First-principles data

Formula, Symmetry, Case, Method, Remark, Result
tetragonal thallium mercury tin selenide Tl2HgSnSe4, I-42m, electron carriers, r²SCAN+SOC, "The undoped crystal's own electrons and holes change the coefficient by 10 μV/K or more up to 10¹⁸ per cm³ at 900 K, and the second set's often at heavier doping and lower temperature too. Those values hang on the gap, and on giving electrons and holes the same relaxation time. r2SCAN usually makes a gap too narrow. HSE06 gives these bands a gap of 0.91 eV", S at carrier concentration 1e+18 cm⁻³ and T = 600 K -603 uV/K; S at carrier concentration 1e+19 cm⁻³ and T = 600 K -408 uV/K; S at carrier concentration 1e+20 cm⁻³ and T = 600 K -217 uV/K; S at carrier concentration 1e+21 cm⁻³ and T = 600 K -70 uV/K
orthorhombic Sr2SnSeS3, Ama2, electron carriers, HSE06+SOC, -, S at carrier concentration 1e+18 cm⁻³ and T = 600 K -492 uV/K; S at carrier concentration 1e+19 cm⁻³ and T = 600 K -299 uV/K; S at carrier concentration 1e+20 cm⁻³ and T = 600 K -141 uV/K; S at carrier concentration 1e+21 cm⁻³ and T = 600 K -62 uV/K
orthorhombic niobium cobalt silicide NbCoSi, Pnma, hole carriers, r²SCAN+SOC, "The undoped crystal's own electrons and holes change the coefficient by 10 μV/K or more up to 10²¹ per cm³ at 300 K, up to 10²¹ at 600 K and up to 10²¹ at 900 K, and the second set's often at heavier doping and lower temperature too. Those values, of which some even have their sign reversed, hang on the overlap, and on giving electrons and holes the same relaxation time", S at carrier concentration 1e+18 cm⁻³ and T = 600 K 3 uV/K; S at carrier concentration 1e+19 cm⁻³ and T = 600 K 3 uV/K; S at carrier concentration 1e+20 cm⁻³ and T = 600 K 3 uV/K; S at carrier concentration 1e+21 cm⁻³ and T = 600 K 9 uV/K
trigonal barium magnesium hydride Ba2MgH6, P-3m1, hole carriers, r²SCAN+SOC, -, S at carrier concentration 1e+18 cm⁻³ and T = 600 K 733 uV/K; S at carrier concentration 1e+19 cm⁻³ and T = 600 K 535 uV/K; S at carrier concentration 1e+20 cm⁻³ and T = 600 K 337 uV/K; S at carrier concentration 1e+21 cm⁻³ and T = 600 K 143 uV/K
orthorhombic bismuth gallium oxide BiGaO3, Pcca, electron carriers, HSE06+SOC, -, S at carrier concentration 1e+18 cm⁻³ and T = 600 K -461 uV/K; S at carrier concentration 1e+19 cm⁻³ and T = 600 K -267 uV/K; S at carrier concentration 1e+20 cm⁻³ and T = 600 K -103 uV/K
Bi3InO7, C2221, holes, HSE06+SOC, -, S at carrier concentration 1e+18 cm⁻³ and T = 600 K -93 uV/K; S at carrier concentration 1e+19 cm⁻³ and T = 600 K 22 uV/K; S at carrier concentration 1e+20 cm⁻³ and T = 600 K 348 uV/K; S at carrier concentration 1e+21 cm⁻³ and T = 600 K 192 uV/K
cubic In8As7P, F-43m, electron carriers, r²SCAN+SOC, "The undoped crystal's own electrons and holes change the coefficient by 10 μV/K or more up to 10¹⁸ per cm³ at 600 K and up to 10¹⁸ at 900 K, and the second set's often at heavier doping and lower temperature too. Those values hang on the gap, and on giving electrons and holes the same relaxation time. r2SCAN usually makes a gap too narrow. HSE06 gives these bands a gap of 0.47 eV", S at carrier concentration 1e+18 cm⁻³ and T = 600 K -127 uV/K; S at carrier concentration 1e+19 cm⁻³ and T = 600 K -65 uV/K
trigonal barium strontium silver phosphide BaSrAg2P2, P-3m1, electron carriers, HSE06+SOC, -, S at carrier concentration 1e+18 cm⁻³ and T = 600 K -660 uV/K; S at carrier concentration 1e+19 cm⁻³ and T = 600 K -490 uV/K; S at carrier concentration 1e+20 cm⁻³ and T = 600 K -292 uV/K; S at carrier concentration 1e+21 cm⁻³ and T = 600 K -102 uV/K
orthorhombic CsCp (C5H5Cs), Pnma, electron carriers, r²SCAN+SOC, -, S at carrier concentration 1e+18 cm⁻³ and T = 600 K -669 uV/K; S at carrier concentration 1e+19 cm⁻³ and T = 600 K -471 uV/K; S at carrier concentration 1e+20 cm⁻³ and T = 600 K -278 uV/K; S at carrier concentration 1e+21 cm⁻³ and T = 600 K -109 uV/K
monoclinic lithium triniobate (LiNb3O8), P2_1/c, hole carriers, r²SCAN+SOC, "The holes are so heavy that they may hop rather than move in bands, which the calculation assumes", S at carrier concentration 1e+18 cm⁻³ and T = 600 K 772 uV/K; S at carrier concentration 1e+19 cm⁻³ and T = 600 K 574 uV/K; S at carrier concentration 1e+20 cm⁻³ and T = 600 K 376 uV/K; S at carrier concentration 1e+21 cm⁻³ and T = 600 K 182 uV/K
trigonal mercury cadmium telluride HgCdTe2, P3m1, hole carriers, HSE06+SOC, -, S at carrier concentration 1e+18 cm⁻³ and T = 600 K 290 uV/K; S at carrier concentration 1e+19 cm⁻³ and T = 600 K 334 uV/K; S at carrier concentration 1e+20 cm⁻³ and T = 600 K 164 uV/K; S at carrier concentration 1e+21 cm⁻³ and T = 600 K 48 uV/K
BiZnO3, R3, holes, r²SCAN+SOC, "The undoped crystal's own electrons and holes change the coefficient by 10 μV/K or more up to 10¹⁸ per cm³ at 600 K and up to 10¹⁹ at 900 K, and the second set's often at heavier doping and lower temperature too. Those values, of which some even have their sign reversed, hang on the gap, and on giving electrons and holes the same relaxation time. r2SCAN usually makes a gap too narrow. HSE06 gives these bands a gap of 1.46 eV", S at carrier concentration 1e+18 cm⁻³ and T = 600 K 706 uV/K; S at carrier concentration 1e+19 cm⁻³ and T = 600 K 575 uV/K; S at carrier concentration 1e+20 cm⁻³ and T = 600 K 377 uV/K; S at carrier concentration 1e+21 cm⁻³ and T = 600 K 179 uV/K
rhombohedral calcium bismuth telluride CaBi2Te4, R-3m, hole carriers, r²SCAN+SOC, "The undoped crystal's own electrons and holes change the coefficient by 10 μV/K or more up to 10¹⁸ per cm³ at 300 K, up to 10¹⁹ at 600 K and up to 10²⁰ at 900 K, and the second set's often at heavier doping and lower temperature too. Those values, of which some even have their sign reversed, hang on the gap, and on giving electrons and holes the same relaxation time. r2SCAN usually makes a gap too narrow. HSE06 gives these bands a gap of 0.16 eV", S at carrier concentration 1e+18 cm⁻³ and T = 600 K -48 uV/K; S at carrier concentration 1e+19 cm⁻³ and T = 600 K 91 uV/K; S at carrier concentration 1e+20 cm⁻³ and T = 600 K 125 uV/K
monoclinic barium aluminum sulfide Ba3Al2S6, C2/c, hole carriers, r²SCAN+SOC, -, S at carrier concentration 1e+18 cm⁻³ and T = 600 K 677 uV/K; S at carrier concentration 1e+19 cm⁻³ and T = 600 K 479 uV/K; S at carrier concentration 1e+20 cm⁻³ and T = 600 K 284 uV/K; S at carrier concentration 1e+21 cm⁻³ and T = 600 K 110 uV/K
tetragonal CsPb2Cl5, I4/mcm, electron carriers, r²SCAN+SOC, -, S at carrier concentration 1e+18 cm⁻³ and T = 600 K -648 uV/K; S at carrier concentration 1e+19 cm⁻³ and T = 600 K -450 uV/K; S at carrier concentration 1e+20 cm⁻³ and T = 600 K -257 uV/K; S at carrier concentration 1e+21 cm⁻³ and T = 600 K -108 uV/K
monoclinic C6H4CdN4S2, P2_1/m, electron carriers, r²SCAN+SOC, "The electrons are so heavy that they may hop rather than move in bands, which the calculation assumes", S at carrier concentration 1e+18 cm⁻³ and T = 600 K -758 uV/K; S at carrier concentration 1e+19 cm⁻³ and T = 600 K -560 uV/K; S at carrier concentration 1e+20 cm⁻³ and T = 600 K -361 uV/K; S at carrier concentration 1e+21 cm⁻³ and T = 600 K -158 uV/K
monoclinic indium aluminum sulfide InAlS2, C2/c, hole carriers, HSE06+SOC, -, S at carrier concentration 1e+18 cm⁻³ and T = 600 K 655 uV/K; S at carrier concentration 1e+19 cm⁻³ and T = 600 K 457 uV/K; S at carrier concentration 1e+20 cm⁻³ and T = 600 K 262 uV/K; S at carrier concentration 1e+21 cm⁻³ and T = 600 K 89 uV/K
rock-salt LaN, Fm-3m, electrons, HSE06+SOC, -, S at carrier concentration 1e+18 cm⁻³ and T = 600 K -525 uV/K; S at carrier concentration 1e+19 cm⁻³ and T = 600 K -344 uV/K; S at carrier concentration 1e+20 cm⁻³ and T = 600 K -162 uV/K; S at carrier concentration 1e+21 cm⁻³ and T = 600 K -49 uV/K
orthorhombic calcium zirconium oxide Ca2ZrO4, Pbam, hole carriers, HSE06+SOC, -, S at carrier concentration 1e+18 cm⁻³ and T = 600 K 780 uV/K; S at carrier concentration 1e+19 cm⁻³ and T = 600 K 581 uV/K; S at carrier concentration 1e+20 cm⁻³ and T = 600 K 384 uV/K; S at carrier concentration 1e+21 cm⁻³ and T = 600 K 191 uV/K
tetragonal Sr5Sb3F, I4/mcm, hole carriers, HSE06+SOC, -, S at carrier concentration 1e+18 cm⁻³ and T = 600 K 471 uV/K; S at carrier concentration 1e+19 cm⁻³ and T = 600 K 279 uV/K; S at carrier concentration 1e+20 cm⁻³ and T = 600 K 126 uV/K; S at carrier concentration 1e+21 cm⁻³ and T = 600 K 47 uV/K
tetragonal AgAlGeS4, I-4, hole carriers, r²SCAN+SOC, -, S at carrier concentration 1e+18 cm⁻³ and T = 600 K 763 uV/K; S at carrier concentration 1e+19 cm⁻³ and T = 600 K 564 uV/K; S at carrier concentration 1e+20 cm⁻³ and T = 600 K 367 uV/K; S at carrier concentration 1e+21 cm⁻³ and T = 600 K 178 uV/K
tetragonal SrLa2S2F4, I4/mmm, electron carriers, r²SCAN+SOC, -, S at carrier concentration 1e+18 cm⁻³ and T = 600 K -549 uV/K; S at carrier concentration 1e+19 cm⁻³ and T = 600 K -351 uV/K; S at carrier concentration 1e+20 cm⁻³ and T = 600 K -162 uV/K
orthorhombic disilver telluride (Ag2Te), P2_12_12_1, hole carriers, r²SCAN+SOC, "The undoped crystal's own electrons and holes change the coefficient by 10 μV/K or more up to 10²⁰ per cm³ at 300 K, up to 10²⁰ at 600 K and up to 10²⁰ at 900 K, and the second set's often at heavier doping and lower temperature too. Those values, of which some even have their sign reversed, hang on the overlap, and on giving electrons and holes the same relaxation time. r2SCAN can close a real gap. HSE06 gives these bands no gap", S at carrier concentration 1e+18 cm⁻³ and T = 600 K -5 uV/K; S at carrier concentration 1e+19 cm⁻³ and T = 600 K 5 uV/K; S at carrier concentration 1e+20 cm⁻³ and T = 600 K 61 uV/K; S at carrier concentration 1e+21 cm⁻³ and T = 600 K 67 uV/K
monoclinic LiYSiO4, P2_1/c, electron carriers, HSE06+SOC, -, S at carrier concentration 1e+18 cm⁻³ and T = 600 K -514 uV/K; S at carrier concentration 1e+19 cm⁻³ and T = 600 K -318 uV/K; S at carrier concentration 1e+20 cm⁻³ and T = 600 K -140 uV/K